Calculated properties

Task: estimate the r²SCAN result for Y6P3Se2S [C2/m].
Answer: Y 4d projected DOS at the Fermi level (states/eV per Y atom) 0.55, P 3p projected DOS at the Fermi level (states/eV per P atom) 0.068, Se 4p projected DOS at the Fermi level (states/eV per Se atom) 0.078 and S 3p projected DOS at the Fermi level (states/eV per S atom) 0.070

Task: estimate the r²SCAN result for HfTiFe4 [P-3m1].
Answer: Hf 5d projected DOS at the Fermi level (states/eV per Hf atom) 0.41, Ti 3d projected DOS at the Fermi level (states/eV per Ti atom) 0.50 and Fe 3d projected DOS at the Fermi level (states/eV per Fe atom) 0.39

Q: What does r2SCAN+rVV10 give for US4I [P-1]?
A: The U 6d projected DOS at the Fermi level (states/eV per U atom) is 0.032, the U 5f projected DOS at the Fermi level (states/eV per U atom) is 0.64, the S 3p projected DOS at the Fermi level (states/eV per S atom) is 0.051 and the I 5p projected DOS at the Fermi level (states/eV per I atom) is 0.24.

Task: estimate the r²SCAN result for Au5Zn6Ga [Cmmm].
Answer: Au 5d projected DOS at the Fermi level (states/eV per Au atom) 0.053, Zn 3d projected DOS at the Fermi level (states/eV per Zn atom) 0.005, Ga 4s projected DOS at the Fermi level (states/eV per Ga atom) 0.073 and Ga 4p projected DOS at the Fermi level (states/eV per Ga atom) 0.36

Q: What does r²SCAN give for Y5CS5 [C2/m]?
A: The Y 4d projected DOS at the Fermi level (states/eV per Y atom) is 0.36, the C 2p projected DOS at the Fermi level (states/eV per C atom) is 0.062 and the S 3p projected DOS at the Fermi level (states/eV per S atom) is 0.030.

Q: What does r²SCAN give for Dy3Co6Sn5 [Immm]?
A: The Dy 5d projected DOS at the Fermi level (states/eV per Dy atom) is 0.55, the Co 3d projected DOS at the Fermi level (states/eV per Co atom) is 0.80, the Sn 5s projected DOS at the Fermi level (states/eV per Sn atom) is 0.029 and the Sn 5p projected DOS at the Fermi level (states/eV per Sn atom) is 0.29.

Q: What does r²SCAN give for Hf2FeRh [Fm-3m]?
A: The Hf 5d projected DOS at the Fermi level (states/eV per Hf atom) is 0.43, the Fe 3d projected DOS at the Fermi level (states/eV per Fe atom) is 0.33 and the Rh 4d projected DOS at the Fermi level (states/eV per Rh atom) is 0.29.

Task: estimate the r²SCAN result for SrZn [Pm-3m].
Answer: Sr 4d projected DOS at the Fermi level (states/eV per Sr atom) 0.77 and Zn 3d projected DOS at the Fermi level (states/eV per Zn atom) 0.005

Task: estimate the r²SCAN result for La4Zn2Ga [R-3m].
Answer: La 5d projected DOS at the Fermi level (states/eV per La atom) 1.20, La 4f projected DOS at the Fermi level (states/eV per La atom) 0.094, Zn 3d projected DOS at the Fermi level (states/eV per Zn atom) 0.019, Ga 4s projected DOS at the Fermi level (states/eV per Ga atom) 0.039 and Ga 4p projected DOS at the Fermi level (states/eV per Ga atom) 0.19

Task: estimate the r²SCAN result for LaPt4Ga2Al [R-3m].
Answer: La 5d projected DOS at the Fermi level (states/eV per La atom) 0.34, La 4f projected DOS at the Fermi level (states/eV per La atom) 0.055, Pt 5d projected DOS at the Fermi level (states/eV per Pt atom) 0.13, Ga 4s projected DOS at the Fermi level (states/eV per Ga atom) 0.035, Ga 4p projected DOS at the Fermi level (states/eV per Ga atom) 0.25 and Al 3p projected DOS at the Fermi level (states/eV per Al atom) 0.17

Q: What does r²SCAN give for YGaSn [I41md]?
A: The Y 4d projected DOS at the Fermi level (states/eV per Y atom) is 0.57, the Ga 4s projected DOS at the Fermi level (states/eV per Ga atom) is 0.13, the Ga 4p projected DOS at the Fermi level (states/eV per Ga atom) is 0.19, the Sn 5s projected DOS at the Fermi level (states/eV per Sn atom) is 0.11 and the Sn 5p projected DOS at the Fermi level (states/eV per Sn atom) is 0.17.

Task: estimate the r²SCAN result for CuHf4S8 [F-43m].
Answer: Cu 3d projected DOS at the Fermi level (states/eV per Cu atom) 0.040, Hf 5d projected DOS at the Fermi level (states/eV per Hf atom) 0.60 and S 3p projected DOS at the Fermi level (states/eV per S atom) 0.061